First-principles data

Formula & Symmetry & Case & Method & Result \\
\hline
V5Ir & Cmmm & at 6 GPa & GGA-PBEsol & reflectance at 589 nm 62.40 %; refractive index at 589 nm 3.488; extinction coefficient at 589 nm 4.119; refractive index at 193 nm 1.056; extinction coefficient at 193 nm 2.591 \\
W3Sn & Pm-3n & - & r²SCAN & reflectance at 589 nm 55.02 %; refractive index at 589 nm 4.607; refractive index at 193 nm 1.777; extinction coefficient at 193 nm 2.431 \\
CuOPTh & P4/nmm, tetragonal & (110)-plane biaxial strain: +2%, cell clamped out of plane & r²SCAN & reflectance at 589 nm 41.84 %; refractive index at 589 nm 4.216; extinction coefficient at 589 nm 1.337; refractive index at 193 nm 2.246; extinction coefficient at 193 nm 1.903 \\